Within r2SCAN, Ba2AlF7 (space group P42/m) is found to have a magnetic moment per formula unit of 0.00 μB.

Ta4GaC3 (space group R-3m, #166) was studied in r2SCAN, where its magnetic moment per formula unit equals 0.00 μB.

CsRb4Fe3O6 (space group I-42d) was studied in PBE+U (remark: another spin order may be lower), where its magnetic moment per formula unit equals 3.00 μB.

Cr2RhCu (space group P4/mmm, #123) was studied in HSE12, where its magnetic moment per formula unit equals 0.00 μB.

Within r2SCAN, K2Si2O5 (space group Pccn, #56) is found to have a magnetic moment per formula unit of 0.00 μB.

BaMn3O6 (space group C2/m, #12) was studied in r2SCAN+U, where its magnetic moment per formula unit equals 11.0 μB.

Within r2SCAN+U, Ba2MnTcO6 (space group R-3m, #166) is found to have a magnetic moment per formula unit of 0.00 μB.

CoTiTa2O8 (space group Immm, #71) was studied in r2SCAN+U, where its magnetic moment per formula unit equals 0.00 μB.

MnPd2Ga (space group I4/mmm, #139) was studied in PBEsol, where its magnetic moment per formula unit equals 4.07 μB.

NaCl-type AgF was studied in PBE0, where its magnetic moment per formula unit equals 0.00 μB.

La2AsTe (space group P4/mmm, #123) was studied in PBE, where its magnetic moment per formula unit equals 0.00 μB.

Within r2SCAN, SrFe2F6 (space group P-31m, #162) (remark: another spin order may be lower) is found to have a magnetic moment per formula unit of 8.00 μB.

LiMoS2 (space group P-1, #2) was studied in r2SCAN+rVV10, where its magnetic moment per formula unit equals 0.00 μB.

PtBe2 (space group Pnma, #62) was studied in r2SCAN, where its magnetic moment per formula unit equals 0.00 μB.

CsBiBr6 (space group R-3, #148) was studied in r2SCAN+rVV10, where its magnetic moment per formula unit equals 0.00 μB.

Within BEEF-vdW, FeCo2Al4 (space group I4/mmm, #139) is found to have a magnetic moment per formula unit of 0.15 μB.

Within r2SCAN+rVV10, NaPrTe2 (space group R-3m, #166) (remark: 4f moments left out) is found to have a magnetic moment per formula unit of 0.00 μB.

Within r2SCAN, Ra2TiO4 (space group P21/c, #14) is found to have a magnetic moment per formula unit of 0.00 μB.

Within PBE, Li4Ni9B6 (space group C222) is found to have a magnetic moment per formula unit of 0.00 μB.

Within PBE, SmY2O4Cl (space group P4/mmm) (remark: another spin order may be lower) is found to have a magnetic moment per formula unit of 5.00 μB.

CrMn6C3 (space group P63mc, #186) was studied in PBE, where its magnetic moment per formula unit equals 0.00 μB.

YPd2Si2 (space group I4/mmm, #139) was studied in PBEsol, where its magnetic moment per formula unit equals 0.00 μB.

Within r2SCAN+rVV10, RuIrTaSe6 (space group P1) is found to have a magnetic moment per formula unit of 0.00 μB.

Within r2SCAN+rVV10, PrNi2Bi2 (space group P4/nmm, #129) (remark: 4f moments left out) is found to have a magnetic moment per formula unit of 0.00 μB.